{"formula": "ordered Hf0.2Zr0.8N", "sg": "I4/m, #87", "xc": "Ziman's formula (on r2SCAN's electron-phonon coupling, with PBEsol's spin-orbit correction)", "d ln ρ_e-ph/dT at T = 300 K (r2SCAN, SOC-corrected where applicable) [% per K]": 0.419}
{"formula": "TiWB2", "sg": "Pmc21", "case": "spin-orbit: if heavy", "xc": "Ziman's formula (on r2SCAN's electron-phonon coupling, with PBEsol's spin-orbit correction)", "d ln ρ_e-ph/dT at T = 300 K (r2SCAN, SOC-corrected where applicable) [% per K]": 0.464}